Computed values

[r²SCAN] ZrScAs₄ [Pmn2₁]: volume of the conventional unit cell = 229.0 Å³, number of atoms in the cell = 12